Ti$_{2}$HfS$_{3}$ (space group No. 190) | AM05 (remark: doubtful: it includes the strain energy of another functional's geometry) | energy of mixing from TiS and HfS in the P-6m2 structure: 18.35 meV/atom
TbGdRb$_{2}$Te$_{4}$ (space group No. 164) | r2SCAN+rVV10 | electron density of states mass: 1.1 m_e | effective density of conduction states at 300 K: 2.8e+19 per cm³ | distance to the next conduction band of its spin: 0.01 eV | hole mass: 0.64 m_e | hole density of states mass: 1.7 m_e | effective density of valence states at 300 K: 5.7e+19 per cm³
Zr6Co16Ge7 (space group Fm-3m), (110) surface | r2SCAN meta-GGA | surface energy: 2.08 J/m2
Al$_{3}$Au$_{2}$AgY$_{2}$Ca (space group No. 38) | r2SCAN meta-GGA | field gradient Vzz (Ag): -6.46 ×10²¹ V/m² | field gradient's asymmetry (Ag): 0.33
Sr$_{5}$Sb$_{3}$F (space group No. 140) | r2SCAN+rVV10 | nearest neighbours (Sr–F): 2.47 Å | nearest neighbours (Sr–Sb): 3.22 Å
Sc5O7 (space group C2/m) | r2SCAN meta-GGA (remark: metallic, and in good metals electrons carry most of the heat) | electronic thermal conductivity by Wiedemann Franz at 300 K: 13 W/(m K) | bulk over shear modulus: 2.06 | longitudinal sound speed: 8.63 km/s | transverse sound speed: 4.69 km/s | mean sound speed: 5.23 km/s | Debye temperature: 702 K | minimum lattice thermal conductivity: 2.0 W/(m K)
Si:H glass (5 at.% H, density 2.266 g/cm³) | r2SCAN+rVV10 (remark: a learned potential made the glass) | Young's modulus: 109.921 GPa | mean bond length: 2.357 Å | formation energy: 0.268 eV/atom | pressure: 0.104 GPa
AlTa4Se8 (space group F-43m) | r2SCAN meta-GGA | states at the Fermi level: 0.55 per eV per atom
Nb$_{3}$TiB$_{4}$ (space group No. 25) | r2SCAN meta-GGA | elastic constant (C44): 211 GPa | elastic constant (C55): 194 GPa | elastic constant (C66): 255 GPa
V$_{4}$TiS$_{8}$ (space group No. 194) | r2SCAN meta-GGA | shear modulus: 60.5 GPa | Young's modulus: 140 GPa | Poisson ratio: 0.16 | density: 3.90 g/cm³ | hydrostatic bulk modulus: 67.5 GPa | universal anisotropy index: 0.16
AlCs$_{2}$Te$_{3}$O$_{12}$ (space group No. 166) | HSE06 hybrid DFT | sizes of the largest moments within atomic spheres (O): 0.15 μB
SnCo$_{2}$Hf$_{2}$Sb (space group No. 115) | r2SCAN meta-GGA | volume: 18.5 Å³/atom